DFT results

* YV₀.₇₅Co₀.₂₅O₃ (space group Pnma), disordered solid solution: DFT-HSE06 calculated band gap 1.8 eV
* Be₄SiN₄ (space group Pnnm): DFT-HSE06 calculated band gap 5.9 eV
* C₁₀H₁₀Cl₄N₄Zn (space group C2/c): DFT-HSE06 calculated band gap 4.7 eV
* LiYCl₄ (space group C2/m), under uniaxial strain of -1% in the [010] direction: r2SCAN+D3(BJ) calculated band gap 4.1 eV
* In₂GaAs₃ (space group C222₁), (110) slab, 11.3 Å slab: DFT-HSE06 calculated band gap 1.3 eV
* CaSnTe2 (space group R-3m), on the lattice of SrSnTe2: mBEEF calculated band gap 1.4 eV
* RaAlInBr₆ (space group R3): HSE06+D3(BJ) calculated band gap 4.1 eV
* ZnTe2 (space group Pa-3): r2SCAN+rVV10 calculated band gap 0.5 eV
* Be₂Zn₅S₄Se₃ (space group R3m): DFT-r2SCAN calculated band gap 2.6 eV
* In5GaSe3S3 (space group Cm), sheet, 2 layers: optPBE-vdW calculated band gap 1.2 eV
* enargite-type Cu₃PS₄: r2SCAN+rVV10 calculated band gap 1.4 eV
* Hg₂STe (space group R3m): DFT-HSE06 calculated band gap 0.0 eV
* In₃N₂P (space group Cmc2₁): DFT-HSE06 calculated band gap 1.0 eV
* Fe5Pt2Pd2Ni (space group P4mm): DFT-r2SCAN calculated band gap 0.0 eV
* CsCd(NO₃)Cl₂ (space group P6₃/mmc): DFT-HSE06 calculated band gap 5.2 eV
* half-Heusler HfNiSn: DFT-HSE06 calculated band gap 0.5 eV; vs experimental value: band gap = 0.22 eV (half-Heusler, approximate, undoped)
* Ta₅C₂Ge₂Sn (space group R3m): DFT-HSE06 calculated band gap 0.0 eV
* Ce₄FeO₁₀ (space group P2/c): DFT-HSE06 calculated band gap 2.1 eV
* V₃W₆Cr₂ (space group C2/m), (110) slab, 4.2 Å slab: DFT-HSE06 calculated band gap 0.0 eV
* AlSi4C4N (space group Cmc21): DFT-r2SCAN calculated band gap 2.7 eV
* InSbO₄ (space group I4₁md): DFT-HSE06 calculated band gap 2.2 eV
* LiAlTiO₄ (space group P4₃22): DFT-HSE06 calculated band gap 4.7 eV
* zincblende AlN, under uniaxial strain of -2% in the [110] direction: evGW0@r2SCAN calculated band gap 5.1 eV; vs experimental value: unstrained AlN (zincblende, F-43m): band gap = 5.34 eV
* Nb2WTe6 (space group C2/m): r2SCAN+D3(BJ) calculated band gap 0.0 eV